Computed values

Calculations on glassy aluminum lanthanum yttrium oxynitride (La/(Al+La+Y) = 0.08, Y/(Al+La+Y) = 0.06, N/(N+O) = 0.3) with r²SCAN+rVV10 (remark: a learned potential made the glass) yield a clamped-ion relative permittivity of 3.48 and a static relative permittivity of 10.6.
With r²SCAN+rVV10, we obtain for glassy aluminum scandium oxynitride (Sc/(Al+Sc) = 0.15, N/(N+O) = 0.5) (remark: a learned potential made the glass) a clamped-ion relative permittivity of 3.81 and a static relative permittivity of 10.2.
With r²SCAN+rVV10, we obtain for glassy Zn0.77Ge0.13W0.1O1.33 (remark: a learned potential made the glass) a clamped-ion relative permittivity of 3.91 and a static relative permittivity of 13.8.
With r²SCAN+rVV10, we obtain for TiO2–La2O3–HfO2 glass (58.2 mol% TiO2, 21.2 mol% La2O3, 20.6 mol% HfO2) (remark: a learned potential made the glass) a clamped-ion relative permittivity of 4.66 and a static relative permittivity of 25.1.
Calculations on glassy Zr0.61Sr0.39O1.61 with r²SCAN+rVV10 (remark: a learned potential made the glass) yield a clamped-ion relative permittivity of 3.92 and a static relative permittivity of 19.2.
With r²SCAN+rVV10, we obtain for amorphous Ge42Si22Te36 (remark: a learned potential made the glass) a clamped-ion relative permittivity of 16.5 and a static relative permittivity of 22.2.
With r²SCAN+rVV10, we obtain for glassy Al0.64Y0.36O1.5 (remark: a learned potential made the glass) a clamped-ion relative permittivity of 3.20 and a static relative permittivity of 12.5.
With r²SCAN+rVV10, we obtain for glassy Ge0.33Te0.39Se0.28 (remark: a learned potential made the glass) a clamped-ion relative permittivity of 11.7 and a static relative permittivity of 19.5.
Calculations on glassy hafnium scandium aluminum oxynitride (Sc/(Hf+Sc+Al) = 0.18, Al/(Hf+Sc+Al) = 0.12, N/(N+O) = 0.5) with r²SCAN+rVV10 (remark: a learned potential made the glass) yield a clamped-ion relative permittivity of 5.78 and a static relative permittivity of 25.6.
Calculations on glassy Hf0.54Sc0.25Zr0.21O1.88 with r²SCAN+rVV10 (remark: a learned potential made the glass) yield a clamped-ion relative permittivity of 4.48 and a static relative permittivity of 23.0.
With r²SCAN+rVV10, we obtain for glassy zirconium aluminum yttrium oxynitride (Al/(Zr+Al+Y) = 0.27, Y/(Zr+Al+Y) = 0.16, N/(N+O) = 0.1) (remark: a learned potential made the glass) a clamped-ion relative permittivity of 4.47 and a static relative permittivity of 21.5.
With r²SCAN+rVV10, we obtain for glassy Ta0.5Bi0.45Ge0.05O2.02 (remark: a learned potential made the glass) a clamped-ion relative permittivity of 4.58 and a static relative permittivity of 25.3.
Calculations on glassy In0.35Mg0.29Sn0.23Hf0.13O1.54 with r²SCAN+rVV10 (remark: a learned potential made the glass) yield a clamped-ion relative permittivity of 4.02 and a static relative permittivity of 16.7.
With r²SCAN+rVV10, we obtain for glassy Se-Ge-Sb (30 at.% Ge and 10 at.% Sb, balance Se) (remark: a learned potential made the glass) a clamped-ion relative permittivity of 8.79 and a static relative permittivity of 15.9.
With r²SCAN+rVV10, we obtain for glassy silicon boron oxynitride (B/(Si+B) = 0.13, N/(N+O) = 0.23) (remark: a learned potential made the glass) a clamped-ion relative permittivity of 2.48 and a static relative permittivity of 4.52.
With r²SCAN+rVV10, we obtain for amorphous Si49Al22B21Zn8 oxide (remark: a learned potential made the glass) a clamped-ion relative permittivity of 2.35 and a static relative permittivity of 5.11.
Calculations on glassy Ta0.5Ti0.3Nb0.2O2.35 with r²SCAN+rVV10 (remark: a learned potential made the glass) yield a clamped-ion relative permittivity of 4.63 and a static relative permittivity of 23.0.
With r²SCAN+rVV10, we obtain for amorphous Zn78W15In7 oxide (remark: a learned potential made the glass) a clamped-ion relative permittivity of 4.27 and a static relative permittivity of 15.8.
Calculations on glassy Ge0.31Se0.57S0.12 with r²SCAN+rVV10 (remark: a learned potential made the glass) yield a clamped-ion relative permittivity of 5.92 and a static relative permittivity of 7.99.
Calculations on amorphous La75Hf25 oxide with r²SCAN+rVV10 (remark: a learned potential made the glass) yield a clamped-ion relative permittivity of 4.29 and a static relative permittivity of 25.8.
Calculations on glassy silicon yttrium calcium oxynitride (Y/(Si+Y+Ca) = 0.18, Ca/(Si+Y+Ca) = 0.05, N/(N+O) = 0.43) with r²SCAN+rVV10 (remark: a learned potential made the glass) yield a clamped-ion relative permittivity of 3.31 and a static relative permittivity of 8.79.
Calculations on glassy Ge0.4Te0.22Se0.38 with r²SCAN+rVV10 (remark: a learned potential made the glass) yield a clamped-ion relative permittivity of 11.9 and a static relative permittivity of 22.5.
Calculations on glassy Ge0.05As0.27Se0.68 with r²SCAN+rVV10 (remark: a learned potential made the glass) yield a clamped-ion relative permittivity of 7.31 and a static relative permittivity of 9.73.
Calculations on glassy Hf0.74Al0.17Si0.09O1.92 with r²SCAN+rVV10 (remark: a learned potential made the glass) yield a clamped-ion relative permittivity of 3.98 and a static relative permittivity of 16.1.